First-principles data

[r2SCAN+rVV10] WB2(0001) (P63/mmc) on Ca3WO6(010) (P21/c): d_min (film–substrate) = 1.91 angstrom, interface dipole = 1.69 eV
[r2SCAN+rVV10] TiSi2(010) (Cmcm) on Zr3GeO8(001) (I-42m): d_min (film–substrate) = 1.95 angstrom, interface dipole = -0.06 eV
[r2SCAN+rVV10] R-3c Al6Ge5(11-20) on Fd-3m Si(111): d_min (film–substrate) = 2.37 angstrom
[r2SCAN+rVV10] NbGa3(112) (I4/mmm) on GeSb2Te4(0001) (R-3m): d_min (film–substrate) = 2.83 angstrom
[r2SCAN+rVV10] ZrRu(110) (Pm-3m) on BaGeO3(001) (P212121): d_min (film–substrate) = 2.17 angstrom, interface dipole = 2.95 eV
[r2SCAN+rVV10] CoPt(100) (P4/mmm) on Al2O3(100) (C2/m): d_min (film–substrate) = 2.27 angstrom, interface dipole = 0.76 eV
[r2SCAN+rVV10] Imma BaAg2(112) on Pbcn Rh2S3(010): d_min (film–substrate) = 2.56 angstrom, interface dipole = -2.88 eV
[r2SCAN+rVV10] Hf5Ge3(10-10) (P63/mcm) on TiAl3(001) (I4/mmm): d_min (film–substrate) = 2.67 angstrom
[r2SCAN+rVV10] P-62m Pd2Si(11-21) on F-43m AlSb(110): d_min (film–substrate) = 2.50 angstrom, interface dipole = 0.57 eV
[r2SCAN+rVV10] P63/mmc Lu(0001) on Pn-3m SiC2N4(111): d_min (film–substrate) = 2.30 angstrom, interface dipole = 0.21 eV
[r2SCAN+rVV10] SiO2(10-10) (P3221) on MgTiO3(01-12) (R-3): d_min (film–substrate) = 1.62 angstrom
[r2SCAN+rVV10] Sb(0001) (R-3m) on CaTe(100) (Fm-3m): d_min (film–substrate) = 3.43 angstrom, interface dipole = 0.389 eV
[r2SCAN+rVV10] Mo(110) (Im-3m) on CdSe(110) (F-43m): d_min (film–substrate) = 2.62 angstrom, interface dipole = 0.44 eV
[r2SCAN+rVV10] ZrSiO4(100) (I41/amd) on Si(111) (Fd-3m): d_min (film–substrate) = 1.78 angstrom
[r2SCAN+rVV10] NdS(100) (Fm-3m) on NaNO3(10-14) (R-3c): d_min (film–substrate) = 2.03 angstrom, interface dipole = -1.00 eV
[r2SCAN+rVV10] Im-3m Cr(100) on P42/mnm GeO2(100): d_min (film–substrate) = 1.94 angstrom, interface dipole = -1.70 eV
[r2SCAN+rVV10] MoP(10-10) (P-6m2) on IrP3(110) (Im-3): d_min (film–substrate) = 2.22 angstrom, interface dipole = 1.05 eV
[r2SCAN+rVV10] I4/mmm Gd2BiO2(001) on I41/amd In2S3(001): d_min (film–substrate) = 2.87 angstrom, interface dipole = -0.60 eV
[r2SCAN+rVV10] Ta2B(101) (I4/mcm) on Si3N4(10-10) (P63/m): d_min (film–substrate) = 2.00 angstrom, interface dipole = -1.11 eV
[r2SCAN+rVV10] TiSb2(112) (I4/mcm) on NaBiO3(0001) (R-3): d_min (film–substrate) = 1.68 angstrom, interface dipole = 1.07 eV
[r2SCAN+rVV10] CoPt(001) (P4/mmm) on Ca3WO6(010) (P21/c): d_min (film–substrate) = 1.91 angstrom, interface dipole = 0.89 eV
[r2SCAN+rVV10] SiO2(10-10) (P3221) on Cr2O3(01-12) (R-3c): d_min (film–substrate) = 1.66 angstrom
[r2SCAN+rVV10] RuAl(111) (Pm-3m) on ZrO2(111) (Fm-3m): d_min (film–substrate) = 1.86 angstrom
[r2SCAN+rVV10] C2/m Ni3Sn4(100) on Pmc21 AlGaN2(100) [wurtzite (11-20)], fit 3: d_min (film–substrate) = 1.89 angstrom
[r2SCAN+rVV10] P63/mmc AlTi4N3(0001) on F-43m SiGe(110): d_min (film–substrate) = 2.49 angstrom, interface dipole = 0.09 eV
[r2SCAN+rVV10] Im-3m Nb(110) on C2/m Al2O3(100): d_min (film–substrate) = 2.33 angstrom, interface dipole = 1.55 eV
[r2SCAN+rVV10] Zr3O(0001) (R-3c) on ThOTe(001) (P4/nmm): d_min (film–substrate) = 2.86 angstrom, interface dipole = -0.286 eV
[r2SCAN+rVV10] TiSb2(101) (I4/mcm) on TbN(100) (Fm-3m): d_min (film–substrate) = 1.91 angstrom, interface dipole = 1.53 eV
[r2SCAN+rVV10] R-3m PdCoO2(0001) on Fd-3m ZnAl2O4(111): d_min (film–substrate) = 2.15 angstrom
[r2SCAN+rVV10] P42/nmc Nb4O5(100) on Ia-3 AgSbF6(110): d_min (film–substrate) = 2.00 angstrom, interface dipole = -1.54 eV
[r2SCAN+rVV10] Nb5Te4(110) (I4/m) on InS(010) (Pnnm): d_min (film–substrate) = 2.52 angstrom, interface dipole = -1.73 eV
[r2SCAN+rVV10] Pd2B(110) (Pnnm) on SiO2(100) (I-42d): d_min (film–substrate) = 1.37 angstrom